Computed values

Crystal, Space group, Theory, Calculated smallest direct gap [eV], Calculated E_g^SOC [eV]
hexagonal RaSb (radium antimonide), #189, r²SCAN+rVV10, 0.56, 0.25